With DFT (r2SCAN), we obtain for MgPdPtAu in Pmmm a plasma frequency of 6.13 eV, a rms Fermi velocity of 6.74 ×10⁵ m/s, a resistivity times mean free path of 9.88 ×10⁻¹⁶ Ω m², a lowest plasma frequency of 5.66 eV, a highest plasma frequency of 6.40 eV and a resistivity times mean free path along best axis of 9.19 ×10⁻¹⁶ Ω m². With DFT (r2SCAN), we obtain for Pd₄Ag₃Te in I4/mmm a plasma frequency of 4.33 eV, a rms Fermi velocity of 5.49 ×10⁵ m/s, a resistivity times mean free path of 15.6 ×10⁻¹⁶ Ω m², a lowest plasma frequency of 3.52 eV, a highest plasma frequency of 4.68 eV and a resistivity times mean free path along best axis of 13.8 ×10⁻¹⁶ Ω m². With DFT (r2SCAN), we obtain for Sc₃Pd₁₂In in P4/mmm a plasma frequency of 3.91 eV, a rms Fermi velocity of 3.78 ×10⁵ m/s, a resistivity times mean free path of 14.0 ×10⁻¹⁶ Ω m², a lowest plasma frequency of 3.16 eV, a highest plasma frequency of 4.24 eV and a resistivity times mean free path along best axis of 12.3 ×10⁻¹⁶ Ω m². Calculations on TiMoB3 in Cmcm with DFT (r2SCAN) yield a plasma frequency of 4.66 eV, a rms Fermi velocity of 5.06 ×10⁵ m/s, a resistivity times mean free path of 12.2 ×10⁻¹⁶ Ω m², a lowest plasma frequency of 4.34 eV, a highest plasma frequency of 4.83 eV and a resistivity times mean free path along best axis of 11.3 ×10⁻¹⁶ Ω m². Calculations on Ni₂Cu₂Ga in C2/m with DFT (r2SCAN) yield a plasma frequency of 6.47 eV, a rms Fermi velocity of 5.90 ×10⁵ m/s, a resistivity times mean free path of 7.21 ×10⁻¹⁶ Ω m², a lowest plasma frequency of 6.29 eV, a highest plasma frequency of 6.62 eV and a resistivity times mean free path along best axis of 6.90 ×10⁻¹⁶ Ω m². Calculations on Ta₅WMn₄ in P4/mmm with DFT (r2SCAN) yield a plasma frequency of 4.38 eV, a rms Fermi velocity of 4.62 ×10⁵ m/s, a resistivity times mean free path of 13.6 ×10⁻¹⁶ Ω m², a lowest plasma frequency of 3.59 eV, a highest plasma frequency of 4.73 eV and a resistivity times mean free path along best axis of 11.3 ×10⁻¹⁶ Ω m². Calculations on Tb₂Co₂Al in Immm with DFT (r2SCAN) yield a plasma frequency of 2.31 eV, a rms Fermi velocity of 2.37 ×10⁵ m/s, a resistivity times mean free path of 23.7 ×10⁻¹⁶ Ω m², a lowest plasma frequency of 2.24 eV, a highest plasma frequency of 2.39 eV and a resistivity times mean free path along best axis of 22.7 ×10⁻¹⁶ Ω m². Calculations on Zr₆PtAs₂ in P6̄2m with DFT (r2SCAN) yield a plasma frequency of 3.23 eV, a rms Fermi velocity of 3.59 ×10⁵ m/s, a resistivity times mean free path of 17.4 ×10⁻¹⁶ Ω m², a lowest plasma frequency of 2.25 eV, a highest plasma frequency of 4.59 eV and a resistivity times mean free path along best axis of 8.72 ×10⁻¹⁶ Ω m².